SrBi2O4 (C2/m); PBE+D3(BJ); average interlayer spacing 9.572 Å
Tl2HgF2 (I4/mmm, no. 139); r2SCAN with spin-orbit coupling; CB-edge spin splitting Δc from r2SCAN 0.000 meV; r2SCAN spin splitting at the valence band maximum 0.000 meV; CBM Rashba splitting parameter calculated with r²SCAN 0.00 eV Å; αR (VBM, r2SCAN) 0.00 eV Å; valence-band-edge valley splitting calculated with r²SCAN 0.000 meV
copper thiophosphate (P6_3mc, no. 186); r2SCAN+rVV10; ρ_calc 4.29 g/cm³; E_hull (compound itself excluded from the hull) 17 meV/atom; energy of cohesion 3.89 eV per atom
LaAuSn (Pnma, no. 62); r²SCAN; ρ_calc 9.73 g/cm³; E_hull (compound itself excluded from the hull) 29 meV/atom; energy of cohesion 4.47 eV per atom; total density of states (TDOS) at EF 0.34 per eV per atom
Rb2Te3 (Cmc2_1, no. 36); HSE06; calculated energy gap 1.12 eV
nickel disilicide (Fm-3m, no. 225), [001]–[110] shear strain: +4.5%; PET-OMAD-S (machine-learned potential); softest optical mode frequency at q = 0 (negative if unstable) 294.0 cm-1
TiPdGe (F-43m, no. 216), at p = 10 GPa; PBEsol; softest optical mode frequency at q = 0 (negative if unstable) 232.2 cm-1; directionally averaged lattice thermal conductivity κL at 300 K 37.35 W/mK; direction-averaged lattice contribution to the thermal conductivity at 300 K with every element isotopically pure 39.71 W/mK
trisodium vanadate (Pnma, no. 62), compare: structure; LDA against the same structure; relative energy ΔE_LDA with respect to the trial's reported lower-energy structure 10 meV/atom
GdNiZnGa3 (Cmcm, no. 63); r2SCAN+rVV10; largest atom-resolved magnetic moment 7.10 Bohr magnetons; energy gain of the FM state over the most stable alternative spin configuration -17 meV per magnetic atom
ThRh2 (P6_3/mmc, no. 194); phonons alone in r2SCAN, at 300 K; electron mean free path λ (300 K) 11.0 nm
RbY2Te5 (Fmm2, no. 42); r2SCAN+rVV10; ρ_calc 5.42 g/cm³; E_hull (compound itself excluded from the hull) 204 meV/atom; energy of cohesion 3.92 eV per atom; total density of states (TDOS) at EF 0.37 per eV per atom
α-platinum(IV) oxide (P-3m1, no. 164); HSE06; calculated direct gap Eg^dir 3.61 eV